Calculated properties

compound & space group & system & method & remark & result \\
\hline
amorphous TaNiWB (atomic ratio Ta:Ni:W:B = 38:26:14:22) & - & - & r2SCAN & a learned potential made the glass & mass density 14.008 g/cm^3; E_form -0.133 eV per atom \\
MoNi2Cu & Pmmm & - & r2SCAN & - & ρ 9.65 g/cm^3; energy relative to the most stable decomposition products 41 meV/atom; crystal binding energy relative to isolated atoms 4.70 eV per atom; DOS at E_F 0.67 per eV per atom \\
BaZnO₂ & P3₁21 & - & PET-OMat-S (machine-learned potential) & - & Tr(κ_L)/3 at 300 K 1.821 W/(m K); basal-plane (⊥ c) lattice thermal conductivity at T = 300 K 1.728 W/(m K); κ_L along the c axis at 300 K 2.007 W/(m K); mean phonon thermal conductivity κ_ph at 300 K, excluding phonon-isotope scattering 1.826 W/(m K) \\
Ge₂SSe₃ & - & two-dimensional (2D) nanosheet & LDA & doubtful & electron work function 6.0 eV \\
HNiOCl(112̄0) surface & P6₃mc & 6.6 Å film & r2SCAN & - & surface EA 4.8 eV \\
Ca₃WN₃ & P6₃/m & - & r2SCAN & - & Ca local moment 0.05 μ_B; W local moment 0.04 μ_B \\
TiV₂Ga₄ & I4/mmm & - & PBEsol & - & E_form -0.4 eV per atom \\
MgPuF₅ & C2/c & - & r2SCAN & - & convex hull distance ΔE_hull 93 meV/atom; crystal binding energy relative to isolated atoms 5.28 eV per atom; ρ 5.63 g/cm^3; formation energy per atom including spin-orbit coupling -3.925 eV per atom \\
Hf₄SnC₃ & P6₃/mmc & - & PBEsol & - & computed band gap 0.0 eV \\
Pd(100)–WSSe monolayer (S side down) interface & - & - & r²SCAN+rVV10 & - & W_ad (unrelaxed) 1.514 J m-2; interlayer spacing at the contact 2.236 Å; WF of the contact 5.167 eV; vacuum-level shift ΔE_vac upon sheet adsorption -0.947 eV \\
half-Heusler ZrPdPb & F4̄3m & - & Slack's formula on r²SCAN's elastic constants & - & lattice thermal conductivity at 300 K from the Slack model 11.2 W/(m K) \\
LaPdAl₆ & P4/mmm & - & r2SCAN & - & V_zz(La) 6.93 ×10²¹ V/m²; electric field gradient asymmetry η at the lanthanum nucleus 0.00; size of the La NMR quadrupolar coupling C_Q 34.5 MHz; highest NQR transition frequency for La 7.39 MHz; V_zz(Pd) 3.37 ×10²¹ V/m²; electric field gradient asymmetry η at the palladium nucleus 0.00 \\
Sb(0001) deposited on YF₃(111) & - & - & r²SCAN+rVV10 & this method failed a lab check: a work of adhesion's change between two substrates & work of separation (WoS) 0.270 J m-2; effective work of adhesion min(W_sep, 2γ_metal) 0.273 J m-2; Young's contact angle 95.2 deg \\
Co₃Rh₄ & I4/mmm & - & r2SCAN & - & color coordinate L* 86; a* 1; CIELAB b* 2; C*_ab 2 \\
CrMnAlB₂ & Amm2 & - & r2SCAN & - & electronic density of states at the Fermi level N(E_F) 0.39 per eV per atom \\
Na2AgNiO4 & P2/m & - & r²SCAN+U & - & V_zz(Ag) -11.9 ×10²¹ V/m²; electric field gradient asymmetry η at the silver nucleus 0.30; V_zz(Ni) 2.07 ×10²¹ V/m²; electric field gradient asymmetry η at the nickel nucleus 0.63; size of the Ni NMR quadrupolar coupling C_Q 8.11 MHz; highest NQR transition frequency for Ni 4.32 MHz \\